Mg$_{2}$CdZn$_{3}$Se$_{6}$ in P3m1, #156
functional: PBEsol
unit-cell volume: 295.2 Å³
number of formula units Z: 1

TlBiS2 in R-3m
functional: LAK
unit-cell volume (hexagonal axes, 12 atoms): 349.9 Å³

Mg2Cd3S2Se3 in R3m
functional: PBEsol
unit-cell volume (hexagonal axes): 776.7 Å³
number of formula units Z: 3

HfIrSi in P-62m
functional: MACE-MPA-0 (machine-learned potential)
unit-cell volume: 142.5 Å³
number of atoms in the cell: 9